First-principles data

Compound; Space group; Functional; Unit-cell volume (32 atoms) [Å³]; Volume per atom [Å³]
Y5In2Sn; I4/mcm; r²SCAN; 924.2; 28.88